NpUK2S4 (P2/m, monoclinic) / HSE06 hybrid DFT / calculated minimum vertical gap between the valence and conduction bands: 0.68 eV
V3AsTe3 (P6_3/m, hexagonal) / HSE06 hybrid DFT / calculated minimum vertical gap between the valence and conduction bands: 0.27 eV
manganese fluorotitanate (Fm-3m, cubic) / HSE06 hybrid DFT / calculated minimum vertical gap between the valence and conduction bands: 4.02 eV
TlCs2Sb2Cl9 (P-3m1, trigonal) / HSE06 hybrid DFT / calculated minimum vertical gap between the valence and conduction bands: 2.96 eV / calculated band gap with SOC: 2.65 eV / calculated Eg^dir (with SOC): 2.78 eV
CdTl2Br4 (Pbam, orthorhombic) / HSE06 hybrid DFT / calculated minimum vertical gap between the valence and conduction bands: 3.70 eV / calculated band gap with SOC: 3.23 eV / calculated Eg^dir (with SOC): 3.43 eV
Na2HgGaF8 (Cmmm) / HSE06 hybrid DFT / calculated minimum vertical gap between the valence and conduction bands: 1.90 eV / calculated band gap with SOC: 1.86 eV
CdHgCaF6 (P4_2nm, tetragonal) / HSE06 hybrid DFT / calculated minimum vertical gap between the valence and conduction bands: 4.79 eV / calculated band gap with SOC: 4.36 eV / calculated Eg^dir (with SOC): 4.67 eV
Ga3Cu3Te4Se2 (C2, monoclinic) / HSE06 hybrid DFT / calculated minimum vertical gap between the valence and conduction bands: 1.31 eV
ReRa2NaO6 (Fm-3m, cubic) / HSE06 hybrid DFT / calculated minimum vertical gap between the valence and conduction bands: 3.37 eV / calculated band gap with SOC: 3.32 eV / calculated Eg^dir (with SOC): 3.35 eV
RuSe2 (Pa-3) / HSE06 hybrid DFT / calculated minimum vertical gap between the valence and conduction bands: 1.41 eV
PdTe7O15 (P1, triclinic) / HSE06+D3 / calculated minimum vertical gap between the valence and conduction bands: 2.24 eV / mass per unit volume: 5.96 g cm⁻³ / decomposition energy (negative if stable): 58 meV atom⁻¹
Al3InAs4 (P-43m, cubic) / r2SCAN meta-GGA / calculated minimum vertical gap between the valence and conduction bands: 1.88 eV
CaGdAl3O7 (P21) / HSE06 hybrid DFT / calculated minimum vertical gap between the valence and conduction bands: 6.07 eV
V2GdLaO8 (I-4m2, tetragonal) / HSE06 hybrid DFT / calculated minimum vertical gap between the valence and conduction bands: 4.51 eV
NpSc3Na3Se8 (R-3m, rhombohedral) / HSE06 hybrid DFT / calculated minimum vertical gap between the valence and conduction bands: 2.40 eV
V2FeK3O8 (P-3m1, trigonal) / HSE06 hybrid DFT / calculated minimum vertical gap between the valence and conduction bands: 3.36 eV
Cs2AgVS4 (Fddd) / rev-vdW-DF2 / calculated minimum vertical gap between the valence and conduction bands: 1.56 eV
A-lanthanum sesquioxide / DFT (PBEsol) / calculated minimum vertical gap between the valence and conduction bands: 3.86 eV [measured: La2O3 (C-form, Ia-3): optical gap = 5.6 eV (film, onset of strong absorption, UV absorption edge)]
PuICl6 (C2/m, monoclinic) / HSE06 hybrid DFT / calculated minimum vertical gap between the valence and conduction bands: 0.79 eV
PbTl2I2Cl2 (I4/mmm, tetragonal) / HSE06 hybrid DFT / calculated minimum vertical gap between the valence and conduction bands: 2.98 eV / calculated band gap with SOC: 2.02 eV / calculated Eg^dir (with SOC): 2.02 eV
ThPd3Ba4O12 (R-3m, rhombohedral) / HSE06 hybrid DFT / calculated minimum vertical gap between the valence and conduction bands: 3.61 eV / calculated band gap with SOC: 3.51 eV / calculated Eg^dir (with SOC): 3.58 eV
barium americate (Imma, orthorhombic) / HSE06 hybrid DFT / calculated minimum vertical gap between the valence and conduction bands: 2.23 eV
dirhodium trioxide (R-3c, rhombohedral), structure from r2SCAN relaxation / G0W0@r2SCAN / calculated minimum vertical gap between the valence and conduction bands: 1.80 eV [measured: Rh2O3 (III, Pbca): band gap = 1.2 eV]
MnO (Pm-3n) / r2SCAN+U / calculated minimum vertical gap between the valence and conduction bands: 0.98 eV
Ce2KN3 (P6_3/mmc, hexagonal) / HSE06 hybrid DFT / calculated minimum vertical gap between the valence and conduction bands: 2.47 eV / calculated band gap with SOC: 2.33 eV / calculated Eg^dir (with SOC): 2.33 eV
Cr2GeO5 (Cmcm, orthorhombic) / HSE06 hybrid DFT / calculated minimum vertical gap between the valence and conduction bands: 3.62 eV / mass per unit volume: 5.00 g cm⁻³ / decomposition energy (negative if stable): 76 meV atom⁻¹
LaAu3(CN)6·3H2O (P63/mcm) / HSE06 hybrid DFT / calculated minimum vertical gap between the valence and conduction bands: 2.34 eV / calculated band gap with SOC: 2.02 eV / calculated Eg^dir (with SOC): 2.02 eV
Rb2LiAlP2 (Ibam) / HSE06 hybrid DFT / calculated minimum vertical gap between the valence and conduction bands: 2.86 eV / calculated band gap with SOC: 2.62 eV
C7H2F4N2O (P2_1/c, monoclinic) / HSE06 hybrid DFT / calculated minimum vertical gap between the valence and conduction bands: 4.83 eV / calculated band gap with SOC: 4.74 eV
WTiCrO6 (P4_2nm, tetragonal) / HSE06 hybrid DFT / calculated minimum vertical gap between the valence and conduction bands: 1.10 eV
MoCr2O8 (Cmm2, orthorhombic) / HSE06 hybrid DFT / calculated minimum vertical gap between the valence and conduction bands: 2.60 eV
NbAg3S4 (P-43m, cubic) / r2SCAN+rVV10 / calculated minimum vertical gap between the valence and conduction bands: 2.17 eV